Computed values

| Crystal | Symmetry | Theory | Remark | Relative energy E_rel (reference: R3̄m structure) [meV per atom] |
|---|---|---|---|---|
| silicon phosphide | P6₃mc | PET-MAD-S 1.6 (machine-learned potential) | doubtful: it includes the strain energy of another functional's geometry | 274.3 |